Calculated properties

Within r2SCAN, ScZrTa4C4 in R-3m is found to have a density of 11.22 g/cm^3, an E_compound − E_competing phases of -2 meV atom⁻¹, a cohesive energy of 7.99 eV atom⁻¹ and a N(E_F) of 0.25 per eV per atom.
BaTiTeO6 in P312 was studied in r2SCAN, where its density equals 4.98 g/cm^3, its E_compound − E_competing phases equals -45 meV atom⁻¹ and its cohesive energy equals 5.35 eV atom⁻¹.
Within r2SCAN+rVV10, amorphous Ta95W5 oxide (remark: a learned potential made the glass) is found to have a density of 7.546 g/cm^3, a Young's modulus of 98.853 GPa, an average cation coordination number of 5.684, an average bond length of 1.953 Å and an energy of formation ΔE_f of -2.987 eV atom⁻¹.
Ca5H2Si2O8 in #14 was studied in r2SCAN, where its density equals 2.68 g/cm^3, its E_compound − E_competing phases equals 3 meV atom⁻¹ and its cohesive energy equals 5.62 eV atom⁻¹.
Within r2SCAN, PdSi2 in #225 is found to have a density of 5.63 g/cm^3, an E_compound − E_competing phases of 198 meV atom⁻¹, a cohesive energy of 4.62 eV atom⁻¹ and a N(E_F) of 0.28 per eV per atom.
Within r2SCAN+rVV10, Ni3GeS5 in #19 is found to have a density of 5.03 g/cm^3, an E_compound − E_competing phases of 76 meV atom⁻¹ and a cohesive energy of 4.20 eV atom⁻¹.
Within r2SCAN+rVV10, amorphous Zn57In29Ga14 oxide (remark: a learned potential made the glass) is found to have a density of 6.012 g/cm^3, a Young's modulus of 96.540 GPa, an average cation coordination number of 4.631, an average bond length of 2.030 Å and an energy of formation ΔE_f of -1.689 eV atom⁻¹.
Within r2SCAN, NaLaPb2O6 in #123 is found to have a density of 7.449 g/cm^3, a mean nearest-neighbour (NN) spacing of 2.274 Å, a lattice parameter a of 4.173 Å, a lattice constant c of 8.607 Å and a Pb-site bond length averaged over the 6 nearest neighbours of 2.137 Å.
Within r2SCAN, GaAlAsP in R3m is found to have a density of 3.90 g/cm^3, an E_compound − E_competing phases of 32 meV atom⁻¹ and a cohesive energy of 3.74 eV atom⁻¹.
Within r2SCAN+rVV10, Ba2Si2P in #69 is found to have a density of 3.99 g/cm^3, an E_compound − E_competing phases of 91 meV atom⁻¹, a cohesive energy of 4.26 eV atom⁻¹ and a N(E_F) of 0.25 per eV per atom.
Within r2SCAN+D3(BJ), TiRe2S3Se3 in #8 is found to have a density of 7.255 g/cm^3, a mean nearest-neighbour (NN) spacing of 2.424 Å, a lattice parameter a of 12.84 Å, a lattice parameter b of 3.227 Å, a lattice constant c of 9.823 Å and a lattice angle β of the conventional cell of 122.1 degrees.
Within r2SCAN, TiCu3Zn in #63 is found to have a density of 7.91 g/cm^3, an E_compound − E_competing phases of 22 meV atom⁻¹, a cohesive energy of 3.70 eV atom⁻¹ and a N(E_F) of 0.28 per eV per atom.
Within r2SCAN, Ti2Nb3B6 in Cmmm is found to have a density of 6.34 g/cm^3, an E_compound − E_competing phases of 19 meV atom⁻¹, a cohesive energy of 6.90 eV atom⁻¹ and a N(E_F) of 0.20 per eV per atom.
Ba5Ru2O9(O2) in #15 was studied in r2SCAN, where its density equals 6.34 g/cm^3, its E_compound − E_competing phases equals -27 meV atom⁻¹ and its cohesive energy equals 5.27 eV atom⁻¹.
Hf2Ti3GeO12 in #2 was studied in r2SCAN, where its density equals 6.85 g/cm^3, its E_compound − E_competing phases equals 21 meV atom⁻¹ and its cohesive energy equals 6.82 eV atom⁻¹.
TlFeO(CO3) in #2 was studied in r2SCAN+U, where its density equals 6.25 g/cm^3 and its E_compound − E_competing phases equals 36 meV atom⁻¹.
Within r2SCAN, cubic perovskite strontium ferrate(IV) is found to have a density of 5.66 g/cm^3, an E_compound − E_competing phases of -16 meV atom⁻¹, a cohesive energy of 5.28 eV atom⁻¹ and a N(E_F) of 0.17 per eV per atom. As measured, it has a density of 5.488 g/cm³ (perovskite, from unit-cell volume).
a-Hf21.6Sc19.9O29.2N29.2 was studied in r2SCAN+rVV10 (remark: a learned potential made the glass), where its density equals 7.30 g/cm^3.
Within r2SCAN, AgCdAlTe3 in #122 is found to have a density of 5.42 g/cm^3, an E_compound − E_competing phases of 7 meV atom⁻¹ and a cohesive energy of 2.86 eV atom⁻¹.
Within r2SCAN+rVV10, CuMg2Se6 in #14 is found to have a density of 4.99 g/cm^3, an E_compound − E_competing phases of 59 meV atom⁻¹, a cohesive energy of 3.32 eV atom⁻¹ and a N(E_F) of 0.31 per eV per atom.
Ni3AuCu2 in #191 was studied in r2SCAN, where its density equals 9.928 g/cm^3, its mean nearest-neighbour (NN) spacing equals 2.443 Å, its lattice parameter a equals 4.946 Å, its lattice constant c equals 3.949 Å and its Cu-site bond length averaged over the 9 nearest neighbours equals 2.576 Å.
Within r2SCAN, half-Heusler lithium zinc phosphide is found to have a density of 3.69 g/cm^3, an E_compound − E_competing phases of -132 meV atom⁻¹ and a cohesive energy of 2.80 eV atom⁻¹.
SnGeBr8 in #216 was studied in r2SCAN+rVV10, where its density equals 3.93 g/cm^3, its E_compound − E_competing phases equals 24 meV atom⁻¹ and its cohesive energy equals 2.62 eV atom⁻¹.
Within PBEsol, LuPdSn in #189 is found to have a density of 10.90 g/cm^3, a mean nearest-neighbour (NN) spacing of 2.820 Å, a lattice parameter a of 7.453 Å, a lattice constant c of 3.802 Å and a Lu-site bond length averaged over the 11 nearest neighbours of 3.102 Å. When it is measured, a = 7.513, c = 3.783 Å (Fe2P type).